monoclinic zirconium tungstate (ZrW2O8) [#12]; r²SCAN+rVV10; rms displacement along one axis at 0 K (Zr) 0.036 Å; rms displacement along one axis at 0 K (W) 0.031 Å; rms displacement along one axis at 0 K (O) 0.062 Å
orthorhombic CaAuAl [#62]; DFT (r2SCAN); rms displacement along one axis at 0 K (Ca) 0.052 Å; rms displacement along one axis at 0 K (Au) 0.035 Å; rms displacement along one axis at 0 K (Al) 0.056 Å
CsAlSiO4 [Pna21]; DFT (r2SCAN); rms displacement along one axis at 0 K (Cs) 0.048 Å; rms displacement along one axis at 0 K (Al) 0.044 Å; rms displacement along one axis at 0 K (Si) 0.042 Å; rms displacement along one axis at 0 K (O) 0.064 Å
LaB2O4Cl [P-1]; DFT (r2SCAN); rms displacement along one axis at 0 K (La) 0.034 Å; rms displacement along one axis at 0 K (B) 0.054 Å; rms displacement along one axis at 0 K (O) 0.059 Å; rms displacement along one axis at 0 K (Cl) 0.060 Å
tetragonal Cu2MnGaSe4 [#82]; DFT (r2SCAN); rms displacement along one axis at 0 K (Cu) 0.052 Å; rms displacement along one axis at 0 K (Mn) 0.050 Å; rms displacement along one axis at 0 K (Ga) 0.045 Å; rms displacement along one axis at 0 K (Se) 0.044 Å
tetragonal LaFe4Al8 [#139]; DFT (r2SCAN); rms displacement along one axis at 0 K (La) 0.033 Å; rms displacement along one axis at 0 K (Fe) 0.040 Å; rms displacement along one axis at 0 K (Al) 0.051 Å
tetragonal BaB2C2 [#140]; DFT (r2SCAN); rms displacement along one axis at 0 K (Ba) 0.036 Å; rms displacement along one axis at 0 K (B) 0.053 Å; rms displacement along one axis at 0 K (C) 0.056 Å
orthorhombic YPtGa [#62]; DFT (r2SCAN); rms displacement along one axis at 0 K (Y) 0.040 Å; rms displacement along one axis at 0 K (Pt) 0.033 Å; rms displacement along one axis at 0 K (Ga) 0.043 Å
orthorhombic Nd3SbO7 [#63]; DFT (r2SCAN); rms displacement along one axis at 0 K (Nd) 0.033 Å; rms displacement along one axis at 0 K (Sb) 0.028 Å; rms displacement along one axis at 0 K (O) 0.057 Å
tetragonal MnGaAlSe4 [#82]; r²SCAN+rVV10; rms displacement along one axis at 0 K (Mn) 0.051 Å; rms displacement along one axis at 0 K (Ga) 0.044 Å; rms displacement along one axis at 0 K (Al) 0.053 Å; rms displacement along one axis at 0 K (Se) 0.045 Å
monoclinic BiGaCr2S6 [#11]; DFT (r2SCAN); rms displacement along one axis at 0 K (Bi) 0.038 Å; rms displacement along one axis at 0 K (Ga) 0.044 Å; rms displacement along one axis at 0 K (Cr) 0.042 Å; rms displacement along one axis at 0 K (S) 0.050 Å
monoclinic Ca2NbWO6 [#14]; r²SCAN+U; rms displacement along one axis at 0 K (Ca) 0.049 Å; rms displacement along one axis at 0 K (Nb) 0.031 Å; rms displacement along one axis at 0 K (W) 0.026 Å; rms displacement along one axis at 0 K (O) 0.057 Å